Simulation summary

SevenNet-l3i5 (machine-learned potential) gives ordered Ta0.75Nb0.25C [Cmmm, No. 65] a lowest optical phonon frequency at Γ (imaginary shown as negative) of 71.04 1/cm.
MACE-MPA-0 (machine-learned potential) gives wurtzite SiGe [P63mc] (+1.2% biaxial strain in the (0001) plane) a lowest optical phonon frequency at Γ (imaginary shown as negative) of 91.91 1/cm.
PBEsol gives RuIrGeV [P4mm, No. 99] a lowest optical phonon frequency at Γ (imaginary shown as negative) of 58.57 1/cm.
PBE gives LaIn3 [Pm-3m] a lowest optical phonon frequency at Γ (imaginary shown as negative) of 68.55 1/cm.